Computed values

[DFT (PBEsol)] V5Pt [Cmmm]: cell volume = 157.8 Å³, number of atoms in the cell = 12
[DFT (PBE)] PdCoGeSi [Pmn21]: cell volume V = 112.9 Å³, number of atoms in the cell = 8
[HSE06 hybrid DFT] MoCo3Si5 [I-4m2]: unit cell volume = 233.1 Å³, number of formula units Z = 2, volume per atom = 12.95 Å³
[PET-MAD-S 1.6 (machine-learned potential)] InBP2 [P-4m2]: unit cell volume = 71.23 Å³, number of formula units Z = 1
[SCAN+rVV10] KRbRuSe2Cl4 [I-4m2]: cell volume V = 458.7 Å³, number of formula units Z = 2, volume per atom = 25.48 Å³
[r2SCAN meta-GGA] BiZn2VO6 [Pnma]: cell volume = 526.8 Å³, number of atoms in the cell = 40
[r2SCAN meta-GGA] Ca2HgSi [Fm-3m]: cell volume V (16 atoms) = 398.4 Å³
[PET-OMat-S (machine-learned potential)] Al2S2Se [I41md]: volume of the conventional unit cell (20 atoms) = 502.1 Å³
[r²SCAN+U] Ni2SiO4 [Imma]: unit cell volume (Z = 8) = 533.7 Å³
[r²SCAN+U] CuTiO3 [Cc]: conventional cell volume (Z = 4) = 205.8 Å³
[r2SCAN meta-GGA] Fe4CoRh3 [Im-3m]: cell volume V (Z = 2) = 208.2 Å³
[r²SCAN+D3(BJ)] LaF3 [Pnma]: cell volume = 226.6 Å³, number of atoms in the cell = 16
[r2SCAN meta-GGA] RbBF4 [F-43m]: unit cell volume (Z = 4) = 397.2 Å³
[PBE+D3(BJ)] VSnS4 [C2/m]: cell volume = 234.1 Å³, number of formula units Z = 2
[DFT (PBEsol)] B1 AgCl: volume of the conventional unit cell (8 atoms) = 161.4 Å³, volume per atom = 20.18 Å³
[BEEF-vdW] Hf2Ti3MoN6 [P-3m1]: unit-cell volume (12 atoms) = 125.6 Å³
[DFT (PBEsol)] Ni4Cu5In3 [P3m1]: conventional cell volume = 156.8 Å³, number of formula units Z = 1
[r²SCAN+rVV10] AlGe2As [I-42d]: unit-cell volume (16 atoms) = 374.9 Å³
[SevenNet-l3i5 (machine-learned potential)] TiSiO4 [F-43m]: unit cell volume = 503.8 Å³, number of formula units Z = 4
[PET-MAD-S 1.6 (machine-learned potential)] BaSrGe2Se4 [P2/m]: cell volume = 224.8 Å³, number of formula units Z = 1
[r2SCAN meta-GGA] PbMn2O4 [Ama2]: unit cell volume (Z = 4) = 349.4 Å³
[r2SCAN meta-GGA] Gd2CuO4 [I4/mmm]: unit cell volume (Z = 2) = 178.6 Å³
[LAK] HfAs [R3m]: unit cell volume (hexagonal axes) = 242.5 Å³, number of formula units Z = 6
[r2SCAN meta-GGA] BaLaCuS2Se [Cmcm]: volume of the unit cell (Z = 4) = 641.2 Å³